Computed values

## a-SiO2-Ta2O5-Y2O3 (29.7 mol% Ta2O5 and 8.3 mol% Y2O3, balance SiO2)
a learned potential results
ρ: 4.747 g cm⁻³
atomic number density ρ_0: 66.483 atoms/nm³
mean cation co-ordination number: 4.921

## Ni2CoSi [P4/mmm]
r²SCAN results
V_zz(Ni): -3.48 ×10²¹ V/m²
η_Q(Ni): 0.55
unsigned quadrupole coupling constant (QCC) of Ni: 13.6 MHz
maximum nickel nuclear quadrupole resonance (NQR) frequency: 7.16 MHz
V_zz(Co): -3.94 ×10²¹ V/m²
η_Q(Co): 0.00

## Fe3Co5 [R-3m]
r²SCAN results
plasma frequency ω_p: 7.00 eV
Fermi velocity v_F (rms): 5.36 ×10⁵ m/s
figure of merit ρ_0λ: 7.83 ×10⁻¹⁶ Ω m²
lowest Drude plasma frequency: 7.00 eV
largest principal plasma frequency: 7.01 eV
electrical resistivity times electron mean free path (ρ·λ) for transport along the best axis: 7.68 ×10⁻¹⁶ Ω m²

## Tc3Ir [P63/mmc]
r²SCAN results
ε″ (interband, 3 eV): 41
ε″ (interband, 5 eV): 12